First-principles data

Task: estimate the HSE06+SOC result for YRbTe2 [P6_3/mmc, hexagonal].
Answer: 900 K conductivity-to-relaxation-time ratio (undoped) 0.00021 ×10¹⁸ per Ω m s

Q: What does HSE06+SOC give for Mg6Ge2Si [Immm]?
A: The 300 K conductivity-to-relaxation-time ratio (undoped) is 0.00029 ×10¹⁸ per Ω m s, the 600 K conductivity-to-relaxation-time ratio (undoped) is 0.087 ×10¹⁸ per Ω m s and the 900 K conductivity-to-relaxation-time ratio (undoped) is 0.78 ×10¹⁸ per Ω m s.

Task: estimate the r²SCAN+SOC result for GaAuMg2Se4 [I-42m, tetragonal] (remark: The undoped crystal's own electrons and holes change the coefficient by 10 μV/K or more up to 10¹⁸ per cm³ at 900 K, and the second set's often at heavier doping and lower temperature too. Those values hang on the gap, and on giving electrons and holes the same relaxation time. r2SCAN usually makes a gap too narrow. HSE06 gives these bands a gap of 1.85 eV).
Answer: 900 K conductivity-to-relaxation-time ratio (undoped) 0.0042 ×10¹⁸ per Ω m s

Task: estimate the HSE06+SOC result for PdNi3Ti2HfAs4 [Pm, monoclinic].
Answer: intrinsic electrical conductivity in the most conductive direction divided by the relaxation time at 300 K 31 ×10¹⁸ per Ω m s, intrinsic electrical conductivity in the most conductive direction divided by the relaxation time at 600 K 34 ×10¹⁸ per Ω m s, intrinsic electrical conductivity in the most conductive direction divided by the relaxation time at 900 K 40 ×10¹⁸ per Ω m s, second-largest eigenvalue of the σ/τ tensor at zero doping and 300 K 12 ×10¹⁸ per Ω m s, second-largest eigenvalue of the σ/τ tensor at zero doping and 600 K 15 ×10¹⁸ per Ω m s and second-largest eigenvalue of the σ/τ tensor at zero doping and 900 K 17 ×10¹⁸ per Ω m s

Task: estimate the r²SCAN+SOC result for Ir2SrP2 [P3_221, trigonal] (remark: The undoped crystal's own electrons and holes change the coefficient by 10 μV/K or more up to 10¹⁸ per cm³ at 300 K, up to 10²⁰ at 600 K and up to 10²⁰ at 900 K, and the second set's often at heavier doping and lower temperature too. Those values, of which some even have their sign reversed, hang on the gap, and on giving electrons and holes the same relaxation time. r2SCAN usually makes a gap too narrow. HSE06 gives these bands a gap of 0.51 eV).
Answer: 300 K conductivity-to-relaxation-time ratio (undoped) 0.026 ×10¹⁸ per Ω m s, 600 K conductivity-to-relaxation-time ratio (undoped) 1.0 ×10¹⁸ per Ω m s and 900 K conductivity-to-relaxation-time ratio (undoped) 3.9 ×10¹⁸ per Ω m s

Task: estimate the r²SCAN+SOC result for sulvanite copper niobium sulfide.
Answer: 900 K conductivity-to-relaxation-time ratio (undoped) 0.00019 ×10¹⁸ per Ω m s

Task: estimate the r²SCAN+SOC result for Au2PtF6 [P2_1/c, monoclinic] (remark: The undoped crystal's own electrons and holes change the coefficient by 10 μV/K or more up to 10¹⁹ per cm³ at 600 K and up to 10²⁰ at 900 K, and the second set's often at heavier doping and lower temperature too. Those values hang on the gap, and on giving electrons and holes the same relaxation time. r2SCAN usually makes a gap too narrow. HSE06 gives these bands a gap of 1.52 eV).
Answer: 300 K conductivity-to-relaxation-time ratio (undoped) 2.4e-05 ×10¹⁸ per Ω m s, 600 K conductivity-to-relaxation-time ratio (undoped) 0.031 ×10¹⁸ per Ω m s and 900 K conductivity-to-relaxation-time ratio (undoped) 0.41 ×10¹⁸ per Ω m s

Q: What does r²SCAN+SOC give for ordered InAs0.75P0.25 [Pmm2, orthorhombic] (remark: The undoped crystal's own electrons and holes change the coefficient by 10 μV/K or more up to 10¹⁸ per cm³ at 600 K and up to 10¹⁹ at 900 K, and the second set's often at heavier doping and lower temperature too. Those values, of which some even have their sign reversed, hang on the gap, and on giving electrons and holes the same relaxation time. r2SCAN usually makes a gap too narrow. HSE06 gives these bands a gap of 0.59 eV)?
A: The 900 K conductivity-to-relaxation-time ratio (undoped) is 0.71 ×10¹⁸ per Ω m s.

Task: estimate the HSE06+SOC result for AlSr3As3 [Cmce, orthorhombic].
Answer: 900 K conductivity-to-relaxation-time ratio (undoped) 0.00043 ×10¹⁸ per Ω m s

Task: estimate the HSE06+SOC result for SnPb7Te8 [Fm-3m, cubic].
Answer: 300 K conductivity-to-relaxation-time ratio (undoped) 0.59 ×10¹⁸ per Ω m s, 600 K conductivity-to-relaxation-time ratio (undoped) 1.7 ×10¹⁸ per Ω m s and 900 K conductivity-to-relaxation-time ratio (undoped) 4.1 ×10¹⁸ per Ω m s

Task: estimate the r²SCAN+SOC result for Ba4BiSbO [I4mm] (remark: The undoped crystal's own electrons and holes change the coefficient by 10 μV/K or more up to 10¹⁹ per cm³ at 900 K, and the second set's often at heavier doping and lower temperature too. Those values hang on the gap, and on giving electrons and holes the same relaxation time. r2SCAN usually makes a gap too narrow. HSE06 gives these bands a gap of 0.70 eV).
Answer: 300 K conductivity-to-relaxation-time ratio (undoped) 2.6e-05 ×10¹⁸ per Ω m s, 600 K conductivity-to-relaxation-time ratio (undoped) 0.014 ×10¹⁸ per Ω m s and 900 K conductivity-to-relaxation-time ratio (undoped) 0.14 ×10¹⁸ per Ω m s

Task: estimate the HSE06+SOC result for TeS [P1, triclinic].
Answer: 600 K conductivity-to-relaxation-time ratio (undoped) 1.4e-05 ×10¹⁸ per Ω m s and 900 K conductivity-to-relaxation-time ratio (undoped) 0.0021 ×10¹⁸ per Ω m s

Q: What does r²SCAN+SOC give for MgCaBaTe3 [Cmcm, orthorhombic]?
A: The a-axis electrical conductivity per relaxation time σ/τ of the undoped material at 900 K is 0.00022 ×10¹⁸ per Ω m s, the intrinsic electrical conductivity in the b direction divided by the relaxation time at 900 K is 0.00013 ×10¹⁸ per Ω m s and the ratio of c-axis electrical conductivity to relaxation time at 900 K without doping is 0.00013 ×10¹⁸ per Ω m s.

Q: What does r²SCAN+SOC give for AlBeB [F-43m, cubic] (remark: The undoped crystal's own electrons and holes change the coefficient by 10 μV/K or more up to 10²⁰ per cm³ at 300 K, up to 10²⁰ at 600 K and up to 10²⁰ at 900 K, and the second set's often at heavier doping and lower temperature too. Those values hang on the gap, and on giving electrons and holes the same relaxation time. r2SCAN can close a real gap. HSE06 gives these bands a gap of 0.24 eV)?
A: The 300 K conductivity-to-relaxation-time ratio (undoped) is 3.4 ×10¹⁸ per Ω m s, the 600 K conductivity-to-relaxation-time ratio (undoped) is 9.1 ×10¹⁸ per Ω m s and the 900 K conductivity-to-relaxation-time ratio (undoped) is 16 ×10¹⁸ per Ω m s.

Task: estimate the r²SCAN+SOC result for IrScSi [Pnma, orthorhombic] (remark: The undoped crystal's own electrons and holes change the coefficient by 10 μV/K or more up to 10²¹ per cm³ at 300 K, up to 10²¹ at 600 K and up to 10²¹ at 900 K, and the second set's often at heavier doping and lower temperature too. Those values, of which some even have their sign reversed, hang on the overlap, and on giving electrons and holes the same relaxation time. HSE06 gives these bands no gap).
Answer: 300 K conductivity-to-relaxation-time ratio (undoped) 64 ×10¹⁸ per Ω m s, 600 K conductivity-to-relaxation-time ratio (undoped) 66 ×10¹⁸ per Ω m s and 900 K conductivity-to-relaxation-time ratio (undoped) 69 ×10¹⁸ per Ω m s

Task: estimate the r²SCAN+SOC result for Cu2YLaO2Te2 [P4mm, tetragonal].
Answer: a-axis electrical conductivity per relaxation time σ/τ of the undoped material at 900 K 0.0025 ×10¹⁸ per Ω m s and ratio of c-axis electrical conductivity to relaxation time at 900 K without doping 0.0018 ×10¹⁸ per Ω m s

Task: estimate the r²SCAN+SOC result for SnAgSc [P-62m, hexagonal] (remark: The undoped crystal's own electrons and holes change the coefficient by 10 μV/K or more up to 10²¹ per cm³ at 300 K, up to 10²¹ at 600 K and up to 10²¹ at 900 K, and the second set's often at heavier doping and lower temperature too. Those values, of which some even have their sign reversed, hang on the overlap, and on giving electrons and holes the same relaxation time. r2SCAN can close a real gap. HSE06 gives these bands no gap).
Answer: a-axis electrical conductivity per relaxation time σ/τ of the undoped material at 300 K 34 ×10¹⁸ per Ω m s, a-axis electrical conductivity per relaxation time σ/τ of the undoped material at 600 K 34 ×10¹⁸ per Ω m s, a-axis electrical conductivity per relaxation time σ/τ of the undoped material at 900 K 36 ×10¹⁸ per Ω m s, ratio of c-axis electrical conductivity to relaxation time at 300 K without doping 76 ×10¹⁸ per Ω m s, ratio of c-axis electrical conductivity to relaxation time at 600 K without doping 79 ×10¹⁸ per Ω m s and ratio of c-axis electrical conductivity to relaxation time at 900 K without doping 85 ×10¹⁸ per Ω m s

Task: estimate the r²SCAN+SOC result for PdAg2O2 [Immm, orthorhombic] (remark: The undoped crystal's own electrons and holes change the coefficient by 10 μV/K or more up to 10¹⁸ per cm³ at 300 K, up to 10²⁰ at 600 K and up to 10²⁰ at 900 K, and the second set's often at heavier doping and lower temperature too. Those values, of which some even have their sign reversed, hang on the gap, and on giving electrons and holes the same relaxation time. r2SCAN usually makes a gap too narrow. HSE06 gives these bands a gap of 1.10 eV).
Answer: ratio of c-axis electrical conductivity to relaxation time at 300 K without doping 0.011 ×10¹⁸ per Ω m s, ratio of c-axis electrical conductivity to relaxation time at 600 K without doping 0.44 ×10¹⁸ per Ω m s and ratio of c-axis electrical conductivity to relaxation time at 900 K without doping 2.1 ×10¹⁸ per Ω m s

Q: What does HSE06+SOC give for Te3Se4 [C2/m, monoclinic]?
A: The intrinsic electrical conductivity in the most conductive direction divided by the relaxation time at 300 K is 160 ×10¹⁸ per Ω m s, the intrinsic electrical conductivity in the most conductive direction divided by the relaxation time at 600 K is 160 ×10¹⁸ per Ω m s, the intrinsic electrical conductivity in the most conductive direction divided by the relaxation time at 900 K is 150 ×10¹⁸ per Ω m s, the second-largest eigenvalue of the σ/τ tensor at zero doping and 300 K is 86 ×10¹⁸ per Ω m s, the second-largest eigenvalue of the σ/τ tensor at zero doping and 600 K is 83 ×10¹⁸ per Ω m s and the second-largest eigenvalue of the σ/τ tensor at zero doping and 900 K is 80 ×10¹⁸ per Ω m s.

Q: What does HSE06+SOC give for HgS [P63/m]?
A: The 600 K conductivity-to-relaxation-time ratio (undoped) is 0.0048 ×10¹⁸ per Ω m s and the 900 K conductivity-to-relaxation-time ratio (undoped) is 0.074 ×10¹⁸ per Ω m s.

Task: estimate the r²SCAN+SOC result for cesium hexachlorocerate(IV) [P-3m1, trigonal].
Answer: 900 K conductivity-to-relaxation-time ratio (undoped) 0.00014 ×10¹⁸ per Ω m s

Q: What does r²SCAN+SOC give for Ag4(SO4)Te [P213] (remark: The undoped crystal's own electrons and holes change the coefficient by 10 μV/K or more up to 10¹⁸ per cm³ at 900 K, and the second set's often at heavier doping and lower temperature too. Those values hang on the gap, and on giving electrons and holes the same relaxation time. r2SCAN usually makes a gap too narrow. HSE06 gives these bands a gap of 1.73 eV; The holes are so heavy that they may hop rather than move in bands, which the calculation assumes)?
A: The 900 K conductivity-to-relaxation-time ratio (undoped) is 0.0079 ×10¹⁸ per Ω m s.

Task: estimate the r²SCAN+SOC result for Ca2Ba2Sb2S [I4/mmm, tetragonal] (remark: The undoped crystal's own electrons and holes change the coefficient by 10 μV/K or more up to 10¹⁸ per cm³ at 900 K, and the second set's often at heavier doping and lower temperature too. Those values hang on the gap, and on giving electrons and holes the same relaxation time. r2SCAN usually makes a gap too narrow. HSE06 gives these bands a gap of 0.88 eV).
Answer: 600 K conductivity-to-relaxation-time ratio (undoped) 0.0046 ×10¹⁸ per Ω m s and 900 K conductivity-to-relaxation-time ratio (undoped) 0.079 ×10¹⁸ per Ω m s

Q: What does r²SCAN+SOC give for Zr2HfCa3N6 [C2/m, monoclinic] (remark: The undoped crystal's own electrons and holes change the coefficient by 10 μV/K or more up to 10¹⁸ per cm³ at 900 K, and the second set's often at heavier doping and lower temperature too. Those values hang on the gap, and on giving electrons and holes the same relaxation time. r2SCAN usually makes a gap too narrow. HSE06 gives these bands a gap of 1.38 eV)?
A: The intrinsic electrical conductivity in the most conductive direction divided by the relaxation time at 600 K is 0.0028 ×10¹⁸ per Ω m s, the intrinsic electrical conductivity in the most conductive direction divided by the relaxation time at 900 K is 0.073 ×10¹⁸ per Ω m s, the second-largest eigenvalue of the σ/τ tensor at zero doping and 600 K is 0.0028 ×10¹⁸ per Ω m s, the second-largest eigenvalue of the σ/τ tensor at zero doping and 900 K is 0.073 ×10¹⁸ per Ω m s, the undoped electrical conductivity over relaxation time along the third principal axis at 600 K is 0.0021 ×10¹⁸ per Ω m s and the undoped electrical conductivity over relaxation time along the third principal axis at 900 K is 0.058 ×10¹⁸ per Ω m s.

Task: estimate the r²SCAN+SOC result for PtAgAsS2 [Cmc2_1, orthorhombic] (remark: The undoped crystal's own electrons and holes change the coefficient by 10 μV/K or more up to 10¹⁸ per cm³ at 300 K, up to 10¹⁹ at 600 K and up to 10²⁰ at 900 K, and the second set's often at heavier doping and lower temperature too. Those values, of which some even have their sign reversed, hang on the gap, and on giving electrons and holes the same relaxation time. r2SCAN usually makes a gap too narrow. HSE06 gives these bands a gap of 0.69 eV).
Answer: ratio of c-axis electrical conductivity to relaxation time at 300 K without doping 0.027 ×10¹⁸ per Ω m s, ratio of c-axis electrical conductivity to relaxation time at 600 K without doping 0.54 ×10¹⁸ per Ω m s and ratio of c-axis electrical conductivity to relaxation time at 900 K without doping 2.0 ×10¹⁸ per Ω m s

Q: What does r²SCAN+SOC give for In3AsS3 [Cm, monoclinic] (remark: The undoped crystal's own electrons and holes change the coefficient by 10 μV/K or more up to 10¹⁹ per cm³ at 900 K, and the second set's often at heavier doping and lower temperature too. Those values hang on the gap, and on giving electrons and holes the same relaxation time. r2SCAN usually makes a gap too narrow. HSE06 gives these bands a gap of 1.25 eV)?
A: The 600 K conductivity-to-relaxation-time ratio (undoped) is 0.0036 ×10¹⁸ per Ω m s and the 900 K conductivity-to-relaxation-time ratio (undoped) is 0.071 ×10¹⁸ per Ω m s.

Q: What does r²SCAN+SOC give for potassium diselenide [P-62m, hexagonal] (remark: The undoped crystal's own electrons and holes change the coefficient by 10 μV/K or more up to 10¹⁹ per cm³ at 900 K, and the second set's often at heavier doping and lower temperature too. Those values, of which some even have their sign reversed, hang on the gap, and on giving electrons and holes the same relaxation time. r2SCAN usually makes a gap too narrow. HSE06 gives these bands a gap of 1.54 eV)?
A: The 600 K conductivity-to-relaxation-time ratio (undoped) is 0.0015 ×10¹⁸ per Ω m s and the 900 K conductivity-to-relaxation-time ratio (undoped) is 0.059 ×10¹⁸ per Ω m s.

Q: What does HSE06+SOC give for NiZrGe [Pnma, orthorhombic]?
A: The ratio of c-axis electrical conductivity to relaxation time at 300 K without doping is 32 ×10¹⁸ per Ω m s, the ratio of c-axis electrical conductivity to relaxation time at 600 K without doping is 31 ×10¹⁸ per Ω m s and the ratio of c-axis electrical conductivity to relaxation time at 900 K without doping is 36 ×10¹⁸ per Ω m s.

Q: What does r²SCAN+SOC give for HfP2 [Pnma] (remark: The undoped crystal's own electrons and holes change the coefficient by 10 μV/K or more up to 10²¹ per cm³ at 300 K, up to 10²¹ at 600 K and up to 10²¹ at 900 K, and the second set's often at heavier doping and lower temperature too. Those values, of which some even have their sign reversed, hang on the overlap, and on giving electrons and holes the same relaxation time. r2SCAN can close a real gap. HSE06 gives these bands no gap)?
A: The 300 K conductivity-to-relaxation-time ratio (undoped) is 84 ×10¹⁸ per Ω m s, the 600 K conductivity-to-relaxation-time ratio (undoped) is 85 ×10¹⁸ per Ω m s and the 900 K conductivity-to-relaxation-time ratio (undoped) is 87 ×10¹⁸ per Ω m s.

Task: estimate the HSE06+SOC result for hexagonal GST124 [R-3m, rhombohedral].
Answer: 300 K conductivity-to-relaxation-time ratio (undoped) 0.012 ×10¹⁸ per Ω m s, 600 K conductivity-to-relaxation-time ratio (undoped) 0.32 ×10¹⁸ per Ω m s and 900 K conductivity-to-relaxation-time ratio (undoped) 1.5 ×10¹⁸ per Ω m s

Q: What does r²SCAN+SOC give for Al6Ge5 [R-3c, rhombohedral] (remark: The undoped crystal's own electrons and holes change the coefficient by 10 μV/K or more up to 10¹⁸ per cm³ at 600 K and up to 10¹⁹ at 900 K, and the second set's often at heavier doping and lower temperature too. Those values, of which some even have their sign reversed, hang on the gap, and on giving electrons and holes the same relaxation time. r2SCAN usually makes a gap too narrow. HSE06 gives these bands a gap of 0.78 eV)?
A: The 300 K conductivity-to-relaxation-time ratio (undoped) is 2.1e-05 ×10¹⁸ per Ω m s, the 600 K conductivity-to-relaxation-time ratio (undoped) is 0.028 ×10¹⁸ per Ω m s and the 900 K conductivity-to-relaxation-time ratio (undoped) is 0.40 ×10¹⁸ per Ω m s.

Q: What does r²SCAN+SOC give for NbSiAs [P4/nmm] (remark: The undoped crystal's own electrons and holes change the coefficient by 10 μV/K or more up to 10²¹ per cm³ at 300 K, up to 10²¹ at 600 K and up to 10²¹ at 900 K, and the second set's often at heavier doping and lower temperature too. Those values, of which some even have their sign reversed, hang on the overlap, and on giving electrons and holes the same relaxation time. r2SCAN can close a real gap. HSE06 gives these bands no gap)?
A: The 300 K conductivity-to-relaxation-time ratio (undoped) is 80 ×10¹⁸ per Ω m s, the 600 K conductivity-to-relaxation-time ratio (undoped) is 91 ×10¹⁸ per Ω m s and the 900 K conductivity-to-relaxation-time ratio (undoped) is 100 ×10¹⁸ per Ω m s.